Computed values

RbScAl4CSe6 in F-43m, (110) surface by r2SCAN+rVV10 -> surface ionization energy 5.80 eV